Calculated properties

With r²SCAN+rVV10, we obtain for NaOH (I4/mmm) a cell volume (Z = 4) of 208.4 Å³ and a volume per atom of 17.37 Å³.
Calculations on the La-Co-Ga compound La2CoGa (R3m) with r²SCAN+rVV10 yield a cell volume (hexagonal axes, Z = 3) of 282.8 Å³.
With rVV10, we obtain for BN (P-6m2) a volume of the conventional unit cell of 36.35 Å³ and a number of formula units Z of 2.
Calculations on Li3Lu3SeS5 (Cm) with r2SCAN yield a cell volume V of 476.6 Å³ and a number of formula units Z of 2.
With rMS-RPBEl, we obtain for Fr2Se2S (Cmc2_1) (remark: doubtful: it relaxed to a cell whose proportions differ from the given one's by over 8%) a volume of the conventional unit cell of 950.4 Å³ and a number of formula units Z of 4.
With r2SCAN, we obtain for Zr2GeO2 (P-3m1) a unit cell volume of 74.40 Å³ and a number of atoms in the cell of 5.
Calculations on the hafnium tantalum carbide HfTaC2 (Cm) with r2SCAN yield a unit cell volume (24 atoms) of 281.1 Å³ and a volume per atom of 11.71 Å³.
Calculations on Sr6Ca2N4Se (R3m) with HSE06 yield a volume of the conventional unit cell (hexagonal axes) of 1042 Å³, a number of formula units Z of 3 and a volume per atom of 26.71 Å³.
Calculations on the mercury zinc beryllium telluride HgZnBe2Te4 (I-4) with r²SCAN+rVV10 yield a unit cell volume of 422.1 Å³, a number of formula units Z of 2 and a volume per atom of 26.38 Å³.
Calculations on HgAsAlSeTe3 (P1) with PET-OMAD-S (machine-learned potential) yield a cell volume of 209.5 Å³ and a number of formula units Z of 1.
Calculations on Ruddlesden-Popper Sr2SnO4 (I4/mmm) with r²SCANh yield a unit cell volume of 206.1 Å³, a number of formula units Z of 2 and a volume per atom of 14.72 Å³.
Calculations on monoclinic GaAlO3 (C2/m) with SevenNet-l3i5 (machine-learned potential) yield a volume of the unit cell of 208.0 Å³ and a number of atoms in the cell of 20.
With r²SCAN+rVV10, we obtain for the La-Ni-Pt compound LaNi4Pt (Cmmm) a conventional cell volume (12 atoms) of 176.4 Å³ and a volume per atom of 14.70 Å³.
Calculations on Pb2SrP2O8 (R-3m) with PBEsol yield a unit cell volume (hexagonal axes, Z = 3) of 514.3 Å³.
With r2SCAN, we obtain for the lanthanum rhodium silver carbide La6RhAg2C (P2_1/c) a unit cell volume (Z = 2) of 584.6 Å³ and a volume per atom of 29.23 Å³.
With r2SCAN, we obtain for ScZrCu2GeSi (I4mm) a cell volume V (12 atoms) of 191.9 Å³.
With r²SCAN+U+rVV10, we obtain for Ca3Cu8O11 (Pmmn) a volume of the unit cell of 494.1 Å³ and a number of formula units Z of 2.
Calculations on ZrMnZnCu3 (R3m) with PET-OMat-S (machine-learned potential) yield a unit cell volume (hexagonal axes) of 255.4 Å³, a number of formula units Z of 3 and a volume per atom of 14.19 Å³.
With HSE06, we obtain for the lithium mercury thallium selenide LiHg2TlSe4 (I-42m) a unit cell volume (16 atoms) of 454.0 Å³ and a volume per atom of 28.37 Å³.
With rev-vdW-DF2, we obtain for the Ru-Ni-Cu compound RuNiCu (I4mm) a volume of the unit cell (6 atoms) of 72.62 Å³.
With r2SCAN, we obtain for inverse perovskite Sc3InN a unit cell volume of 88.93 Å³, a number of formula units Z of 1 and a volume per atom of 17.79 Å³.
With r²SCAN+rVV10, we obtain for the gadolinium palladium gold selenide Gd2PdAuSe5 (C2/m) a unit-cell volume of 981.7 Å³ and a number of atoms in the cell of 36.
Calculations on the W-Ta-Mo-Ru compound WTaMoRu5 (Cm) with HSE06 yield a cell volume (Z = 2) of 231.2 Å³.
With MACE-MPA-0 (machine-learned potential), we obtain for the Ca-La-Ru-Cu compound CaLaRuCu (Amm2) a unit cell volume (8 atoms) of 186.8 Å³.